Calculated properties

According to r2SCAN+D3(BJ)-ATM+SOC, K4AuI2Cl (space group P2/m) has a cell volume per atom of 38.1 Å³ per atom. At the r2SCAN+U level, Al₄NiMgO₈ (space group R3m) shows a cell volume per atom of 9.4 Å³ per atom. At the MACE-MPA-0 (machine-learned potential) level, MoTaCr₂C₄ (space group Pmm2) (-1.5% uniaxial strain along [010]) shows a cell volume per atom of 9.6 Å³ per atom. At the r²SCAN level, Sc4Au3In (space group R-3m) (-1% biaxial strain in the (10-10) plane) shows a cell volume per atom of 19.9 Å³ per atom. At the r2SCAN+rVV10 level, Bi₂CeLi (space group P4/nmm) shows a cell volume per atom of 27.4 Å³ per atom. At the r²SCAN level, GaAu₈K₄ (space group C2/m) shows a cell volume per atom of 25.1 Å³ per atom. At the PET-OMAD-S (machine-learned potential) level, ordered InGa₀.₅Al₀.₅O₃ (space group P6̄m2) shows a cell volume per atom of 11.3 Å³ per atom. According to r2SCAN+rVV10, LuLaS₂ (space group P4/mmm) has a cell volume per atom of 22.4 Å³ per atom.